DFT results

formula & space group & system & method & result \\
\hline
Sc$_{2}$ZrAg intermetallic & P4/mmm, #123 & - & G0W0 from r²SCAN & hot-electron lifetime at 2 eV (G0W0) 3.4 fs; G0W0 electron inelastic mean free path at 2 eV 0.8 nm; G0W0 electron inelastic mean free path at 5 eV 0.3 nm; inelastic lifetime τ of 2 eV holes in the G0W0 approximation 1.9 fs; hot-hole inelastic mean free path λ$_{h}$ at 2 eV from one-shot GW 0.9 nm \\
LiMg$_{2}$Bi$_{2}$ intermetallic & C2/m, #12 & start: r²SCAN & G0W0 from r²SCAN & hot-electron lifetime at 2 eV (G0W0) 15.8 fs; G0W0 electron inelastic mean free path at 2 eV 8.4 nm; inelastic lifetime τ of 2 eV holes in the G0W0 approximation 5.3 fs; hot-hole inelastic mean free path λ$_{h}$ at 2 eV from one-shot GW 2.8 nm; G0W0 electron inelastic mean free path at 5 eV 2.5 nm \\
actinium bismuth telluride (Ac$_{2}$BiTe) & Pmmn, #59 & - & G0W0 from r²SCAN & hot-electron lifetime at 2 eV (G0W0) 4.8 fs; G0W0 electron inelastic mean free path at 2 eV 3.2 nm; G0W0 electron inelastic mean free path at 5 eV 0.5 nm; inelastic lifetime τ of 2 eV holes in the G0W0 approximation 12.6 fs; hot-hole inelastic mean free path λ$_{h}$ at 2 eV from one-shot GW 2.8 nm \\
CuAu$_{2}$Zn$_{3}$ intermetallic & P4/mmm, #123 & - & G0W0 from r²SCAN & hot-electron lifetime at 2 eV (G0W0) 23.8 fs; G0W0 electron inelastic mean free path at 2 eV 24.9 nm; G0W0 electron inelastic mean free path at 5 eV 5.3 nm; inelastic lifetime τ of 2 eV holes in the G0W0 approximation 15.9 fs; hot-hole inelastic mean free path λ$_{h}$ at 2 eV from one-shot GW 12.3 nm \\
Sc$_{2}$SbTe & P$\bar{6}$m2, #187 & - & G0W0 from r²SCAN & hot-electron lifetime at 2 eV (G0W0) 2.1 fs; G0W0 electron inelastic mean free path at 2 eV 0.4 nm; G0W0 electron inelastic mean free path at 5 eV 0.7 nm; inelastic lifetime τ of 2 eV holes in the G0W0 approximation 9.5 fs; hot-hole inelastic mean free path λ$_{h}$ at 2 eV from one-shot GW 3.6 nm \\
shandite-type Pd$_{3}$Tl$_{2}$S$_{2}$ & - & - & G0W0 from r²SCAN & hot-electron lifetime at 2 eV (G0W0) 7.2 fs; G0W0 electron inelastic mean free path at 2 eV 5.4 nm; G0W0 electron inelastic mean free path at 5 eV 1.11 nm; inelastic lifetime τ of 2 eV holes in the G0W0 approximation 4.0 fs; hot-hole inelastic mean free path λ$_{h}$ at 2 eV from one-shot GW 0.6 nm \\
Po$_{3}$Se$_{4}$ & R$\bar{3}$m, #166 & start: r²SCAN & G0W0 from r²SCAN & hot-electron lifetime at 2 eV (G0W0) 4.1 fs; G0W0 electron inelastic mean free path at 2 eV 2.9 nm; inelastic lifetime τ of 2 eV holes in the G0W0 approximation 7.4 fs; hot-hole inelastic mean free path λ$_{h}$ at 2 eV from one-shot GW 5.8 nm; G0W0 electron inelastic mean free path at 5 eV 4.6 nm \\
Ge$_{2}$SbTe$_{4}$ & R$\bar{3}$m, #166 & start: r²SCAN & G0W0 from r²SCAN & hot-electron lifetime at 2 eV (G0W0) 15.8 fs; G0W0 electron inelastic mean free path at 2 eV 8.3 nm; inelastic lifetime τ of 2 eV holes in the G0W0 approximation 5.8 fs; hot-hole inelastic mean free path λ$_{h}$ at 2 eV from one-shot GW 3.9 nm; G0W0 electron inelastic mean free path at 5 eV 2.1 nm \\
LiAg2Ge & Fm-3m & - & G0W0 from r²SCAN & hot-electron lifetime at 2 eV (G0W0) 22.5 fs; G0W0 electron inelastic mean free path at 2 eV 14.0 nm; G0W0 electron inelastic mean free path at 5 eV 3.1 nm; inelastic lifetime τ of 2 eV holes in the G0W0 approximation 8.5 fs; hot-hole inelastic mean free path λ$_{h}$ at 2 eV from one-shot GW 6.9 nm \\
AuZn$_{2}$ intermetallic & P$\bar{6}$2m, #189 & start: r²SCAN & G0W0 from r²SCAN & hot-electron lifetime at 2 eV (G0W0) 17.7 fs; G0W0 electron inelastic mean free path at 2 eV 16.3 nm; inelastic lifetime τ of 2 eV holes in the G0W0 approximation 11.7 fs; hot-hole inelastic mean free path λ$_{h}$ at 2 eV from one-shot GW 11.2 nm; G0W0 electron inelastic mean free path at 5 eV 3.7 nm \\